DFT results

Task: estimate the PET-OMat-S (machine-learned potential) result for GeS2 (I-42d).
Answer: mean lattice thermal conductivity at 300 K 6.009 W/(m K), lattice thermal conductivity across the c axis at 300 K 5.701 W/(m K), lattice thermal conductivity along the c axis at 300 K 6.624 W/(m K) and mean lattice thermal conductivity at 300 K with a single isotope of each element 6.147 W/(m K)

Q: What does DFT-r2SCAN give for Ti₁₀CoAs₅ (I422) (remark: metallic, and in good metals electrons carry most of the heat)?
A: The bulk over shear modulus is 1.84, the longitudinal sound speed is 6.44 km/s, the transverse sound speed is 3.61 km/s, the mean sound speed is 4.02 km/s, the Debye temperature is 481 K and the minimum lattice thermal conductivity is 1.2 W/(m K).

Q: What does DFT-PBEsol give for the (001) surface of Au₅Ag₆Ga (Immm) (thickness t = 6.0 Å)?
A: The surface energy is 1.2 J/m².

Q: What does DD-RSH-CAM give for the v_O defect in ordered BaHf₀.₅Ti₀.₅O₃ (P4mm) (at (0.5, 0.5, 0.96) on the 1b Wyckoff position) (remark: further charges may be stable)?
A: The transition level above valence band (+2/+1) is 3.70 eV.